Simulation summary

monoclinic ZrK2F6 [C2/c] by r2SCAN → band center of the strongest IR absorption 447 1/cm, I_IR of the strongest band 588 km/mol, sum of IR intensities 2294 km/mol, highest LO frequency of the IR-active modes 565 1/cm
orthorhombic Al5CuIrSr [Imm2] by r2SCAN → elastic stiffness constant C44 50.0 GPa, elastic stiffness constant C55 55.3 GPa, elastic stiffness constant C66 72.4 GPa